Simulation summary

Q: What does r²SCAN+rVV10 give for non-crystalline Si75C25 (ρ = 2.384 g/cm³) (remark: a learned potential made the glass)?
A: The harmonic phonon specific heat at 100 K is 0.248 J/g·K, the harmonic phonon specific heat at 150 K is 0.423 J/g·K, the harmonic phonon specific heat at 200 K is 0.562 J/g·K, the harmonic phonon specific heat at 250 K is 0.667 J/g·K, the harmonic phonon specific heat at 300 K is 0.745 J/g·K and the harmonic phonon specific heat at 400 K is 0.846 J/g·K.

Q: What does r2SCAN give for amorphous Pd80Si20 (remark: a learned potential made the glass)?
A: The harmonic phonon specific heat at 500 K is 0.268 J/g·K and the harmonic phonon specific heat at 600 K is 0.270 J/g·K.